Calculated properties

r²SCAN+rVV10 gives Er6CoBr10 (space group P-1) (at 300 K) a κ_L along a of 1.1 W/(m K), a lattice thermal conductivity along the b axis of 0.88 W/(m K) and a lattice thermal conductivity along [001] of 0.83 W/(m K). r²SCAN+U predicts that alpha-nickel pyrophosphate (at a temperature of 600 K) has a κ_L along a of 3.3 W/(m K), a lattice thermal conductivity along the b axis of 2.7 W/(m K) and a lattice thermal conductivity along [001] of 3.0 W/(m K). r²SCAN+rVV10 gives orthorhombic Ag2ScAlSe4 (space group Pmn2_1) (at a temperature of 300 K) a κ_L along a of 0.49 W/(m K), a lattice thermal conductivity along the b axis of 0.29 W/(m K) and a lattice thermal conductivity along [001] of 0.42 W/(m K). r²SCAN+U predicts that rhombohedral BCAO (space group R-3) (at a temperature of 300 K) has a κ_L along a of 3.7 W/(m K), a lattice thermal conductivity along the b axis of 3.7 W/(m K) and a lattice thermal conductivity along [001] of 1.7 W/(m K).